crystal, symmetry, system, theory, remark, result, experiment
Ba3P2, Ia-3, "(111) surface, ending in 3 Ba over 3 Ba and 3 Ba, from the bulk band edges", HSE, -, surface ionization energy 2.68 eV, -
CsCrP2SeS6, "C2, #5", -, r2SCAN+rVV10, -, ⟨μ_spin(Cr)⟩ including induced moments 3 Bohr magnetons, -
Hf4NbC4, "I4/m, #87", -, r²SCAN, -, 5d-projected local density of states at the Fermi level per eV per hafnium atom 0.45; 4d-projected local density of states at the Fermi level per eV per niobium atom 1.60; 2p-projected local density of states at the Fermi level per eV per carbon atom 0.14, -
K2CeThSe4, "P2/m, #10", -, r2SCAN+rVV10, -, "unsigned on-site spin magnetic moment (Ce, w/ SOC) 1.13 Bohr magnetons", -
BeCaO2, I-42d, -, TM, -, hole eff. mass (directional harmonic avg.) 1.182 m0, -
Ca4Ag2AuIn, "R-3m, #166", -, r²SCAN, -, "ωp 3.55 eV; vF,rms 5.44 ×10⁵ m/s; ρλ 24.6 ×10⁻¹⁶ Ω m²; plasma frequency along the direction where it is lowest 3.44 eV; highest plasma frequency ωp in any direction 3.76 eV; ρλ product along the best axis 23.2 ×10⁻¹⁶ Ω m²", -
RaRuTeO6, "P312, #149", -, r²SCAN, -, net spin moment 0.00 μB per atom, -
Rb2PaI5Br, "I4mm, #107", -, HSE, -, calculated VBM–CBM gap 3.23 eV, -
Mg2Pb, "Fm-3m, #225", electrons as charge carriers, r2SCAN + spin-orbit coupling, "The undoped crystal's own electrons and holes change the coefficient by 10 μV/K or more up to 10²⁰ per cm³ at 300 K, up to 10²⁰ at 600 K and up to 10²⁰ at 900 K, and the second set's often at heavier doping and lower temperature too. Those values hang on the overlap, and on giving electrons and holes the same relaxation time. r2SCAN can close a real gap. HSE06 gives these bands no gap", (PF/τ)_max (300 K) 19 ×10¹⁰ W/(m K² s); (PF/τ)_max (600 K) 68 ×10¹⁰ W/(m K² s); (PF/τ)_max (900 K) 130 ×10¹⁰ W/(m K² s), -
LaN, "Pmmn, #59", -, r²SCAN, -, "B/G 2.76; speed of sound (longitudinal) 5.14 km s⁻¹; shear sound velocity 2.54 km s⁻¹; Debye velocity 2.85 km s⁻¹; θ_Debye 320 K; κph,min 0.81 W/(m K)", "LaN (B1, Fm-3m): Debye temperature 300 K (calorimetric, computed per mole of metal atoms, not per mole of all atoms, low-temperature specific heat)"
Ca3Si2O7, "P21/c, #14", mobile holes (h⁺), r2SCAN + spin-orbit coupling, -, (PF/τ)_max (300 K) 6.2 ×10¹⁰ W/(m K² s); (PF/τ)_max (600 K) 7.7 ×10¹⁰ W/(m K² s), -
Y2Rh4GaGe3, P-4m2, -, r²SCAN, -, real part of the relative permittivity at 633 nm -1.4; absorptive part ε2 of the complex permittivity for 633 nm light 14, -
Ti2VB4, "Immm, #71", -, r²SCAN, -, 3d orbital population per Ti atom (occupied states) 2.9; mean energy of the filled titanium 3d states measured from the Fermi level -1.94 eV; 3d orbital population per V atom (occupied states) 3.8; mean energy of the filled vanadium 3d states measured from the Fermi level -2.69 eV; 2p orbital population per B atom (occupied states) 2.6; mean energy of the filled boron 2p states measured from the Fermi level -4.56 eV, -
YSi3N5, "P212121, #19", "carbon dopant on a nitrogen site, on the 4a site, fractional coordinates 0.23, 0.15, 0.98", r2SCAN with HSE06 band edges, -, "ZPL position for electron capture by a center of charge 0 3.39 eV; Franck–Condon shift for electron capture at charge 0 1.11 eV; ⟨ħω⟩ (e⁻ capture, initial q = 0) 73 meV; S (Huang–Rhys, lower bound) for e⁻ capture at q = 0 15.1; classical nonradiative multiphonon (NMP) barrier for electron capture in charge state 0 1.18 eV; Eem (radiative e⁻ capture, initial charge 0) 2.29 eV", -
Ba8PdSn2, C2/m, -, r²SCAN, -, Fermi-level DOS including spin-orbit effects 0.65 per eV per atom, -
C4H12GaNO, P21/c, -, r2SCAN+rVV10, -, 4p orbital population per Ga atom (occupied states) 1.1; occupied Ga 4p band center relative to the valence band maximum -3.46 eV; 2p orbital population per C atom (occupied states) 3.4; occupied C 2p band center relative to the valence band maximum -4.30 eV; 2p orbital population per O atom (occupied states) 4.6; occupied O 2p band center relative to the valence band maximum -2.64 eV, -